GGA-PBEsol run on tetragonal Mg1 Te3 Zn2 (I-4m2, #119) finished: mean electron effective mass = 0.11 electron masses
r2SCAN+D4 run on orthorhombic Br1 Ge1 I1 (Pmmn, #59) finished: mean electron effective mass = 0.19 electron masses
GGA-PBE run on antifluorite sodium sulfide (Fm-3m, #225) finished: mean electron effective mass = 0.29 electron masses
GGA-PBEsol run on trigonal Al1 Ga1 In1 P3 (P3m1, #156) finished: mean electron effective mass = 0.14 electron masses
HSE06 with spin-orbit coupling where it matters run on tetragonal barium hydride iodide (P4/nmm, #129), carriers: electrons finished: mean electron effective mass = 0.47 electron masses
PBEsol+D3(BJ) run on ZnH2O2 (P-3m1) finished: mean electron effective mass = 0.36 electron masses
r2SCAN meta-GGA run on rock-salt CaS (Fm-3m) finished: mean electron effective mass = 0.41 electron masses
r2SCAN+rVV10 run on NaTaO3 (Imma) finished: mean electron effective mass = 0.52 electron masses
r2SCAN+rVV10 run on orthorhombic As1 I2 In3 Se2 (Imm2, #44) finished: mean electron effective mass = 0.20 electron masses
GGA-PBE run on wurtzite aluminum nitride, (0001) in-plane biaxial strain of -2% finished: mean electron effective mass = 0.31 electron masses
GGA-PBEsol run on tetragonal In2 K1 Na1 Te4 (I422, #97) finished: mean electron effective mass = 0.23 electron masses
GFN1-xTB (tight binding) run on tetragonal B3 N2 P1 (I-4m2, #119) finished: mean electron effective mass = 1.35 electron masses
GGA-PBE run on trigonal Ga1 In1 N3 Sc1 (P3m1, #156) finished: mean electron effective mass = 0.37 electron masses
mBJ run on rutile tin dioxide (P4_2/mnm, #136), (001) in-plane biaxial strain of +3% finished: mean electron effective mass = 0.29 electron masses [expt.: unstrained SnO2 (P42/mnm): electron mass = 0.3 m_e (density-of-states)]
r2SCAN meta-GGA run on Rb2AgBiCl6 (Fm-3m) finished: mean electron effective mass = 0.39 electron masses
GGA-PBEsol run on cubic lithium antimonide (Fm-3m, #225), uniaxial [110] strain of +1.6%, laterally clamped (remark: doubtful) finished: mean electron effective mass = 0.37 electron masses
rSCAN run on tetragonal lithium cyanamide (I4/mmm, #139), at a pressure of 3 GPa finished: mean electron effective mass = 0.70 electron masses
revPBE run on α-GeTe (R3m), +1% biaxial strain in the (0001) plane finished: mean electron effective mass = 0.27 electron masses
GGA-PBE run on La1 Sb1 Sn1 Te4, two-dimensional (2D) nanosheet finished: mean electron effective mass = 0.32 electron masses
GGA-PBE run on hexagonal sodium phosphide (P6_3/mmc, #194) finished: mean electron effective mass = 0.08 electron masses
GLLB-SC run on Li2O (Fm-3m), at 5 GPa finished: mean electron effective mass = 0.57 electron masses
DFT-LDA run on rhombohedral sodium azide, +2% strain applied along the [0001] axis finished: mean electron effective mass = 1.36 electron masses
r2SCAN meta-GGA run on famatinite-type InGa3P4 (I-42m) (remark: doubtful) finished: mean electron effective mass = 0.20 electron masses
GGA-PBEsol run on tetragonal As1 O8 P1 Y2 (I-4m2, #119) finished: mean electron effective mass = 0.64 electron masses